Simulation summary

RhSbO$_4$ (space group I4$_1$md), (100) surface, outermost layer O, subsurface RhSbO$_2$, from the bulk band edges; HSE06 hybrid DFT; surface IP: 7.57 eV
Al$_4$N$_2$PAs (space group P3m1), (11$\bar{2}$0) surface, 5.3 Å slab; DFT-LDA; surface IP: 5.36 eV
Ba2Cd2Sb3 (space group C2/m), (001) surface, ending in Ba over Sb, from the bulk band edges; HSE06 hybrid DFT; surface IP: 3.28 eV
elpasolite Cs2NaBiF6 (111) (space group Fm-3m), terminated by half a layer of Na, with CsF3 beneath, from the bulk band edges; r2SCAN meta-GGA; surface IP: 5.31 eV
Ba2SrBN3 (space group P4/mmm), (101) surface, ending in half a plane of Sr over Ba, from the bulk band edges; HSE06 hybrid DFT (remark: The ionisation energy lies outside the usual range, so it may be wrong); surface IP: 1.47 eV
K$_3$VO$_4$ (space group I$\bar{4}$2m), (100) surface, 13.9 Å slab; r²SCAN+rVV10; surface IP: 5.07 eV
BiPaO$_4$ (space group R$\bar{3}$m), (01$\bar{1}$2) surface; r2SCAN meta-GGA; surface IP: 6.36 eV
Cu$_4$Mo$_5$O$_{17}$ (space group P$\bar{1}$), (001) surface, outermost layer Cu, subsurface O, half a layer of O and O, from the bulk band edges; HSE06 hybrid DFT; surface IP: 6.47 eV
AgAlSeS (space group I2$_1$2$_1$2$_1$), (101) surface, outermost layer Se, subsurface Al, from the bulk band edges; HSE06 hybrid DFT; surface IP: 6.64 eV
Sr$_2$Ge (space group Fm$\bar{3}$m), (111) surface; r2SCAN meta-GGA; surface IP: 2.45 eV
Ga$_2$SbAs (space group I$\bar{4}$2d), (001) surface, outermost layer half a layer of Ga, subsurface SbAs, from the bulk band edges; r²SCAN+rVV10; surface IP: 4.60 eV
TcSbO$_2$F$_8$ (space group P2$_1$/c), (010) surface, outermost layer half a layer of O$_2$F$_2$, subsurface Tc, 2 F, F, 2 F, SbOF$_2$, SbOF$_2$, 2 F, F, 2 F, Tc, O$_2$F$_2$ and Tc, from the bulk band edges; HSE06 hybrid DFT; surface IP: 10.56 eV